Computed values

B22Co65Zr13 metallic glass; r2SCAN (remark: a learned potential made the glass); harmonic heat capacity (100 K) 0.218 J/(g K); harmonic heat capacity (150 K) 0.303 J/(g K); harmonic heat capacity (200 K) 0.354 J/(g K); harmonic heat capacity (250 K) 0.387 J/(g K); harmonic heat capacity (300 K) 0.408 J/(g K); harmonic heat capacity (400 K) 0.434 J/(g K)
Cu2InMgZr8 in I4/mmm; PBEsol; volume 20.3 Å³/atom
O6TaV2 in P1; r2SCAN+U; volume 11.4 Å³/atom
La2Ni3RuSn4 in P-4m2; r2SCAN; colour CIELAB (L*) 75; colour CIELAB (a*) 4; colour CIELAB (b*) 7; colour CIELAB (C*) 9
Hf7O16Zr in P-1, O-site vacancy (V_{O}), site 2i at 0.24 0.95 0.36; r2SCAN with HSE06 band edges (remark: further charges may be stable); transition level above valence band (+2/+1) 3.43 eV; transition level below conduction band (+2/+1) 2.15 eV; transition level above valence band (+1/0) 4.04 eV; transition level below conduction band (+1/0) 1.54 eV
film of cubic PbSe(100) on cubic Li2AgSb(100); r2SCAN+rVV10; work of separation 0.716 J/m²; shortest distance across 2.54 Å; interface dipole 0.197 eV
RbTl3Cl4 in Cmmm; r2SCAN+rVV10 shifted to the HSE06 gap; refractive index at 589 nm (along a) 2.01; refractive index at 589 nm (along b) 2.02; refractive index at 589 nm (along c) 2.01
MnNbTi in I4mm; r2SCAN; absorption of a small sphere in water (400 to 700 nm) 7.9 μm²/μm³; absorption of a small sphere in water (700 to 1350 nm) 3.8 μm²/μm³
Al2As5Ga2In3P2 in Cm; LDA (remark: doubtful: it includes the strain energy of another functional's geometry); energy of mixing from In3Al4P2As5 and In3Ga4P2As5 in the Cm structure -0.987 meV/atom
scheelite-type MoO4Sr in I4_1/a, C atom occupying an O lattice site (C_{O}), in the growth that favours it most; r2SCAN with HSE06 band edges (remark: further charges may be stable); formation energy with Fermi level in mid gap 3.67 eV
Ag6Au5Sb in Immm; r2SCAN; states at Fermi level with spin-orbit coupling 0.27 per eV per atom
Mg2O4Si in I-42d; r2SCAN; electron Frohlich coupling 2.73; electron polaron binding 172 meV; electron polaron mass 0.72 m_e; hole Frohlich coupling 10.8; mean longitudinal polar phonon 61 meV
C22H28Ag2N4O10S2 in P-1; r2SCAN+rVV10; energy above hull 196 meV/atom; cohesive energy 4.69 eV/atom; density 2.00 g/cm³
F3OW in P2_12_12_1, (001) surface plane, terminated by half a layer of F over W, OF, OF, W, 4 F and W, from the bulk band edges; HSE06; surface electron affinity 6.35 eV
AuRb in F-43m; r2SCAN+rVV10; net magnetic moment 0.00 μB/atom
Hg2Zn3Se4Te in R3m, -0.5% biaxial strain in the (0001) plane; Stillinger-Weber (force field); energy relative to the unstrained cell 0.510 meV/atom; mean in-plane stress, positive in tension -0.625 GPa
AsMgPSn in I2_12_12_1; r2SCAN; powder d 63.1 pm/V; largest d with pump and harmonic polarised alike 86.2 pm/V; Miller ratio 0.131 pm/V
GeMnV2 in Ama2; r2SCAN; volume 13.0 Å³/atom
Pd2Se in Pnma; r2SCAN+rVV10, from the optical spectrum; plasma energy of the free electrons 2.31 eV
Br4Cs3Tl in P2/c; r2SCAN+rVV10; energy above hull 50 meV/atom; cohesive energy 3.06 eV/atom; density 4.34 g/cm³; formation energy with spin-orbit coupling -1.710 eV/atom
AgNiS2 in R-3m; r2SCAN; colour CIELAB (L*) 68; colour CIELAB (a*) -3; colour CIELAB (b*) -5; colour CIELAB (C*) 6
Na4Se4Sn in P-42_1c; r2SCAN+rVV10; energy above hull 0.0 meV/atom; cohesive energy 3.17 eV/atom; density 3.68 g/cm³; formation energy with spin-orbit coupling -1.083 eV/atom; vs experimental value: Na4Se4Sn (tetragonal): density = 3.61 g/cm³ (single crystal, calculated from X-ray cell)
BaLa2MnS5 in I4/mcm; r2SCAN and HSE06; strongest infrared line 126 cm-1; strongest infrared line's intensity 944 km/mol; total infrared intensity 4436 km/mol; highest polar longitudinal frequency 402 cm-1
cubic antiperovskite K3OI(110) with a monoclinic HgCdO2(11-1) overlayer; r2SCAN+rVV10 with HSE06 band edges; valence offset (film less substrate) -1.27 eV; conduction offset (film less substrate) -1.78 eV